- trigonal Zr<sub>2</sub>HfS<sub>4</sub>Se<sub>2</sub> (P-3m1), arsenic on the selenium site, site fraction 1/8: r2SCAN+D3(BJ) (remark: doubtful: the moment doesn't fit the electron count, so bands are partly filled on this k-mesh) total spin moment m<sub>s</sub> of the cell 0.750 μ_B, largest atomic spin magnetic moment 0.236 μ_B
- orthorhombic In<sub>7</sub>N<sub>2</sub>PAs<sub>4</sub> (Imm2), tin on the indium site (site 1 of 7), Sn doping level: 7.14%: LDA (remark: doubtful) total spin moment m<sub>s</sub> of the cell 0.002 μ_B, largest atomic spin magnetic moment 0.000 μ_B
- orthorhombic ordered BaS<sub>0.2</sub>Se<sub>0.8</sub> (Immm), phosphorus on the selenium site (site 2 of 2), site fraction 1/20: r2SCAN+D3(BJ) total spin moment m<sub>s</sub> of the cell 1 μ_B, largest atomic spin magnetic moment 0.705 μ_B
- tetragonal ZnO (I4cm), nickel on the zinc site, site fraction 1/16: WC total spin moment m<sub>s</sub> of the cell 2 μ_B, largest atomic spin magnetic moment 1.564 μ_B
- trigonal RuSrTeO<sub>6</sub> (P312), neutral tellurium self-interstitial, 27 atoms/cell: r2SCAN+D3(BJ) total spin moment m<sub>s</sub> of the cell 4 μ_B, largest atomic spin magnetic moment 1.233 μ_B
- stannite Cu2CdSiTe4 (I-42m), Rh substituting for Cu, 1 in 8: PBEsol (remark: doubtful: the moment doesn't fit the electron count, so bands are partly filled on this k-mesh) total spin moment m<sub>s</sub> of the cell 0.593 μ_B, largest atomic spin magnetic moment 0.235 μ_B
- orthorhombic Zn<sub>2</sub>MgO<sub>3</sub> (Amm2), neutral vacancy on the magnesium sublattice (site 2 of 2), 24 atoms/cell: LDA (remark: doubtful: the moment doesn't fit the electron count, so bands are partly filled on this k-mesh) total spin moment m<sub>s</sub> of the cell 1.798 μ_B, largest atomic spin magnetic moment 0.387 μ_B
- trigonal Ga<sub>6</sub>TeSe<sub>5</sub> (P3m1), iron on the gallium site (site 1 of 6), site fraction 1/18: TM (remark: doubtful: the moment doesn't fit the electron count, so bands are partly filled on this k-mesh) total spin moment m<sub>s</sub> of the cell 4.633 μ_B, largest atomic spin magnetic moment 3.427 μ_B
- rhombohedral MgK<sub>2</sub>C<sub>2</sub>O<sub>6</sub> (R-3m), gallium on the magnesium site, site fraction 1/4: LDA total spin moment m<sub>s</sub> of the cell 1 μ_B, largest atomic spin magnetic moment 0.419 μ_B
- triclinic CrZnPO<sub>5</sub> (P-1), gold on the zinc site, site fraction 1/4: mBEEF total spin moment m<sub>s</sub> of the cell 1 μ_B, largest atomic spin magnetic moment 2.846 μ_B
- tetragonal Bi<sub>2</sub>O<sub>2</sub>Se (I4/mmm), ruthenium on the bismuth site, Ru doping level: 10%: LDA total spin moment m<sub>s</sub> of the cell 1 μ_B, largest atomic spin magnetic moment 0.781 μ_B
- hexagonal InNi<sub>3</sub> (P6<sub>3</sub>/mmc), platinum on the indium site, site fraction 1/6: PBEsol (remark: doubtful) total spin moment m<sub>s</sub> of the cell 3.255 μ_B
- monoclinic Ca<sub>5</sub>SrO<sub>6</sub> (C2/m), sodium on the calcium site (site 1 of 3), site fraction 1/15: r2SCAN+D4 (remark: doubtful: the moment doesn't fit the electron count, so bands are partly filled on this k-mesh) total spin moment m<sub>s</sub> of the cell 0.782 μ_B, largest atomic spin magnetic moment 0.149 μ_B
- Sb2Se2Te (R-3m), Pd substituting for Sb, 1 in 14: LDA (remark: doubtful) total spin moment m<sub>s</sub> of the cell 0.004 μ_B, largest atomic spin magnetic moment 0.000 μ_B
- trigonal AlB<sub>5</sub>N<sub>6</sub> (P3m1), silicon on the boron site (site 3 of 5), Si doping level: 20%: TPSS (remark: doubtful) total spin moment m<sub>s</sub> of the cell 0.090 μ_B, largest atomic spin magnetic moment 0.013 μ_B